Computed values

V0.25Al1.75O3 (space group R-3c), random alloy / r²SCAN+U / average V–O bond length 2.00 angstrom / average Al–O bond length 1.92 angstrom
Cu2CSe3 (space group Cmc21) / r²SCAN+rVV10 / magnetic moment per atom 0.0 μB/atom
Ca$_{2}$Pd$_{2}$Ge (space group Fdd2) / r²SCAN + SOC (remark: The undoped crystal's own electrons and holes change the coefficient by 10 μV/K or more up to 10²⁰ per cm³ at 300 K, up to 10²¹ at 600 K and up to 10²¹ at 900 K, and the second set's often at heavier doping and lower temperature too. Those values, of which some even have their sign reversed, hang on the overlap, and on giving electrons and holes the same relaxation time. HSE06 gives these bands no gap) / undoped Seebeck coefficient at 300 K -12 μV K⁻¹ / undoped Seebeck coefficient at 600 K -9 μV K⁻¹ / undoped Seebeck coefficient at 900 K -1 μV K⁻¹
La$_{8}$P$_{3}$OS$_{4}$ (space group R$\bar{3}$m) / r²SCAN+rVV10 / closest La–O contact distance 2.80 angstrom / closest La–P contact distance 2.91 angstrom / closest La–S contact distance 2.94 angstrom
SrCmVO$_{4}$ (space group Aem2) / r²SCAN+U / electron density-of-states effective mass 3.2 m_e / effective DOS N$_{c}$ (T = 300 K) 1.4e+20 cm^-3 / E(next same-spin CB) − E(lowest CB) 0.05 eV / E$_{CBM}$(opposite spin) − E$_{CBM}$ 0.56 eV / hole effective mass m$_{h}$* 3.9 m_e / density-of-states mass m$_{d}$* for holes 6.1 m_e
AcBi$_{3}$S$_{6}$ (space group P2$_{1}$/m), sulfur antisite on the bismuth site, Wyckoff position 2e (0.34, 0.25, 0.9), at the chemical potential limit most favorable to the defect / r²SCAN+rVV10 with HSE06 band edges (remark: further charges may be stable) / ΔH$_{f}$ (E$_{F}$ = E$_{VBM}$ + E$_{g}$/2) 2.07 eV
CdZn$_{2}$Sn$_{3}$N$_{6}$ (space group P2$_{1}$) / r²SCAN+rVV10 / magnetic moment per atom 0.0 μB/atom
Sc$_{2}$RuGaC (space group P4/mmm) / r2SCAN meta-GGA / reflectivity for light of wavelength 450 nm 50 % / reflectivity for light of wavelength 550 nm 47 % / reflectivity for light of wavelength 633 nm 53 % / reflectivity for light of wavelength 650 nm 54 %
ordered Hf$_{0.5}$Ti$_{1.5}$CS (space group P3m1) / r2SCAN meta-GGA / PDOS(E$_{F}$) of hafnium 5d orbitals per eV per atom of Hf 0.20 / PDOS(E$_{F}$) of titanium 3d orbitals per eV per atom of Ti 0.42 / PDOS(E$_{F}$) of carbon 2p orbitals per eV per atom of C 0.024 / PDOS(E$_{F}$) of sulfur 3p orbitals per eV per atom of S 0.027
BaCaAgAu2 (space group I-4m2) / HSE06 hybrid DFT / N(E) within ~0.2 eV of E$_{F}$ 0.371 states/eV per atom
Ca$_{5}$InGa$_{2}$ (space group Fmmm), neutral calcium self-interstitial, 32 atoms per supercell, pure elements as reference / BEEF-vdW (remark: doubtful: it includes the strain energy of another functional's geometry) / defect formation energy 1.0 eV
Au2InGa2 (space group P63/mmc) / r2SCAN meta-GGA / G-modulus 23 GPa / Young's modulus 63 GPa
C2/m TaSb2(20-1) on P21/c Bi2O3(010) / r²SCAN+rVV10 (remark: this method failed a lab check: work of separation) / work of separation W$_{sep}$ 0.637 J/m²
Hf$_{2}$Zn(103) slab (space group I4/mmm), top layer Hf$_{2}$Zn, then Hf$_{2}$Zn / r2SCAN meta-GGA / surface formation energy 1.9 J/m²
Pt7InP2 (space group I4/mmm) / r2SCAN meta-GGA / PDOS(E$_{F}$) of platinum 5d orbitals per eV per atom of Pt 0.20 / PDOS(E$_{F}$) of indium 5s orbitals per eV per atom of In 0.073 / PDOS(E$_{F}$) of indium 5p orbitals per eV per atom of In 0.13 / PDOS(E$_{F}$) of phosphorus 3p orbitals per eV per atom of P 0.20
orthorhombic Na2TbMoO4(PO4) (space group No. 73) / HSE06 hybrid DFT (remark: 4f levels left out) / calculated min. direct gap 5.76 eV